DFT results

compound & symmetry & functional & result \\
\hline
BaSr3O4 & Pm-3m & DFT-PBE & cell volume V 150.0 Å³; number of formula units Z 1 \\
LiAsF6 & R-3 & DFT-r2SCAN & unit cell volume (hexagonal axes) 276.5 Å³; number of formula units Z 3 \\
rocksalt CaO & - & r2SCAN0 & volume of the conventional unit cell (8 atoms) 109.2 Å³ \\
CuAu-I-type MnPd & - & DFT-r2SCAN & conventional cell volume (Z = 1) 29.75 Å³ \\